DFT results

Within r2SCAN, Ta6NbPd (space group Cmmm) is found to have a reflectance at 450 nm of 56 %, a reflectance at 550 nm of 63 %, a reflectance at 633 nm of 68 % and a reflectance at 650 nm of 68 %. Ti₂PtGe₂ (space group No. 12) was studied in r2SCAN, where its reflectance at 450 nm equals 49 %, its reflectance at 550 nm equals 51 %, its reflectance at 633 nm equals 54 % and its reflectance at 650 nm equals 55 %.